Calculated properties

## MoPt3Si4 (Pnma)
r²SCAN results
remark: metallic, and in good metals electrons carry most of the heat
Pugh's ratio B/G: 2.11
longitudinal speed of sound: 5.47 km/s
transverse wave speed cT: 2.95 km/s
mean sound speed: 3.29 km/s
Debye temperature TD: 399 K
κph,min: 1.0 W/m·K

## Mg3RhGa3 (C2/m)
r²SCAN results
ε2 at 0.5 eV excluding the intraband (Drude) term: 89
ε2 at 0.75 eV excluding the intraband (Drude) term: 59
ε2 at 1 eV excluding the intraband (Drude) term: 36
ε2 at 1.25 eV excluding the intraband (Drude) term: 28
ε2 at 1.5 eV excluding the intraband (Drude) term: 24
ε2 at 2 eV excluding the intraband (Drude) term: 18